Crystal & Symmetry & Method & Total magnetic moment [μB per formula unit] \\
\hline
CrF2 & P21/c & r2SCANh & 4.00 \\